{"compound": "Pd2CsAs2", "space_group": "#139", "method": "DFT (r2SCAN)", "total spin moment per formula unit [μB]": 0.00}
{"compound": "Sc2NiSe4", "space_group": "Fd-3m", "method": "DFT-PBE", "remark": "not the ground state", "net moment [μB/formula unit]": 1.59}
{"compound": "ZnGeTeO6", "space_group": "P312", "method": "r2SCANh", "magnetic moment [μB/formula unit]": 0.00}
{"compound": "FeMn2P", "space_group": "#82", "method": "DFT (r2SCAN)", "net moment per formula unit [μB]": 1.97}
{"compound": "Zn4CdTe5", "space_group": "#82", "method": "DFT (r2SCAN)", "magnetic moment [μB per formula unit]": 0.00}
{"compound": "CdAgF4", "space_group": "#12", "method": "DFT (r2SCAN)", "magnetic moment [μB/formula unit]": 0.00}
{"compound": "ZrO2-type SnO2", "space_group": "#61", "method": "DFT (r2SCAN)", "net moment per formula unit [μB]": 0.00}
{"compound": "ScHf3N4", "space_group": "Pm-3m", "method": "DFT (LDA)", "net magnetic moment [μB/formula unit]": 0.00}